DFT results

At the r2SCAN level, orthorhombic CaPtGaSn (Cmc2_1, No. 36) shows an E above hull of 0.0 meV/atom, a cohesive energy of the solid of 4.30 eV per atom, an electronic DOS g(EF) of 0.27 per eV per atom, a bare Sommerfeld coefficient of 2.52 mJ/(mol K²), a theoretical density of 8.46 g/cm3 and a SOC-corrected formation energy of -0.817 eV per atom.
At the r²SCAN+rVV10 level, monoclinic CuGeSe3 (P2_1/m, No. 11) shows an E above hull of 87 meV/atom, a cohesive energy of the solid of 3.45 eV per atom, an electronic DOS g(EF) of 0.27 per eV per atom, a bare Sommerfeld coefficient of 3.15 mJ/(mol K²) and a theoretical density of 5.23 g/cm3.